Simulation summary

| Compound | Symmetry | System | Theory | Energy gap from paramagnetic DMFT [eV] | Maximum single-axis long-lived local moment of the paramagnetic phase from DMFT [μ_B] | Highest DMFT-calculated instantaneous local moment along the quantization axis [μ_B] |
|---|---|---|---|---|---|---|
| Sc-Nb-Mn compound ScNbMn4 | R3m | double counting: fixed, bands: r2scan, kelvin: 600 | r²SCAN+DMFT at 600 K with a fixed double counting, paramagnetic | 0.0 | 1.08 | 2.32 |